DFT results

an estimate of Ce³⁺'s light (r2SCAN+U ΔSCF and a learned potential's force constants, scaled to measurement) run on chalcopyrite CaGeN₂ finished: estimated Ce³⁺ 5d→4f emission energy = 2.67 eV